At the r2SCAN level, MgCd₄O₅ (No. 139) shows a unit cell volume of 248.8 Å³ and a number of formula units Z of 2.

According to AM05, InGaN₂ (No. 156) has a unit cell volume of 53.80 Å³ and a number of formula units Z of 1.

According to r2SCAN, Ba₄Ge₃S₉Cl₂ (No. 173) has a unit cell volume (Z = 2) of 1041 Å³ and a volume per atom of 28.91 Å³.

According to r2SCAN, Ba2As (R-3m) has a unit cell volume (hexagonal axes) of 467.5 Å³ and a number of formula units Z of 3.